Simulation summary

| Crystal | Symmetry | Functional | Remark | Result |
|---|---|---|---|---|
| L10 PdCu | P4/mmm | AM05 | - | unit cell volume (Z = 1) 25.93 Å³; volume per atom 12.96 Å³ |
| cubic Ca4Co | Pm-3m | hybrid DFT (HSE06) | - | unit cell volume (Z = 1) 170.1 Å³ |
| monoclinic Sr2CaO2I2 | C2/m | DFT (PBEsol) | - | unit cell volume 365.0 Å³; number of formula units Z 2 |
| monoclinic Mg(HF)2(BF4)2 | P2_1/c | r²SCAN+rVV10 | - | unit cell volume (30 atoms) 317.1 Å³; volume per atom 10.57 Å³ |
| monoclinic Hf3Ni3PdAs4 | Pm | DFT (r2SCAN) | - | unit cell volume (11 atoms) 179.1 Å³; volume per atom 16.28 Å³ |
| orthorhombic InAlO3 | Pna2_1 | hybrid DFT (HSE06) | - | unit cell volume 450.4 Å³; number of formula units Z 8; volume per atom 11.26 Å³ |
| Ni2AgIn4 | R-3m | SevenNet-0 (machine-learned potential) | - | unit cell volume (hexagonal axes) 422.8 Å³; number of formula units Z 3 |
| orthorhombic Tl2HgSe2 | Pbam | hybrid DFT (HSE06) | - | unit cell volume (Z = 2) 335.5 Å³ |
| orthorhombic Sr2Pb | Pnma | DFT (r2SCAN) | - | unit cell volume 469.6 Å³; number of atoms in the cell 12 |
| hexagonal LaGa2 | P6/mmm | DFT (r2SCAN) | - | unit cell volume (Z = 1) 71.76 Å³; volume per atom 23.92 Å³ |
| marcasite-type ruthenium diphosphide | - | DFT (PBE) | - | unit cell volume 88.43 Å³; number of formula units Z 2 |
| orthorhombic CrWB8 | Pmn2_1 | DFT (r2SCAN) | - | unit cell volume (20 atoms) 159.9 Å³ |
| LiIO3 | P63 | MACE-MPA-0 (machine-learned potential) | - | unit cell volume (Z = 2) 138.7 Å³ |
| Mn3TeO6 | R-3 | CHGNet 0.3.0 (machine-learned potential) | not the ground state | unit cell volume (hexagonal axes) 755.8 Å³; number of atoms in the cell 60 |
| Ta2Fe3Ga | P63/mmc | PET-OMat-S (machine-learned potential) | - | unit cell volume (Z = 2) 162.9 Å³ |
| tetragonal Ti2TaNb3Mn6 | I4mm | DFT (PBEsol) | - | unit cell volume (24 atoms) 323.4 Å³; volume per atom 13.47 Å³ |